Computed values

- La3RhAu [Cmcm], (110) surface, thickness t = 11.7 Å: DFT-HSE06 (remark: doubtful: it includes the strain energy of another functional's geometry) E_surf 0.86 J/m^2
- Ba12Ag6In [Im-3]: DFT-r2SCAN number of electrons outside the atoms per formula unit 0.83
- Ca2Ir3InGa4 [P-4m2]: DFT-r2SCAN perceptual lightness L* 81, a* (CIELAB colour) 2, b* 4, chroma in the CIE L*a*b* colour space 4
- Ti4NbN4 [I4/m]: DFT-PBEsol elastic shear modulus 153 GPa, Young's modulus E 385 GPa